Formula & Symmetry & Method & Bulk elastic modulus [GPa] \\
\hline
AgCuCdSiS4 & I-4 & MACE-MPA-0 (machine-learned potential) & 61 \\
Sc3SnB & Pm-3m & DFT-r2SCAN & 88 \\
Si5C3Sn2 & Imm2 & SevenNet-l3i5 (machine-learned potential) & 58 \\
intermetallic CuAg$_3$ & No. 221 & PET-OMat-S (machine-learned potential) & 95 \\